Pb4Te2SSe (Pmmm) by r2SCAN → cell volume V (8 atoms) 253.7 Å³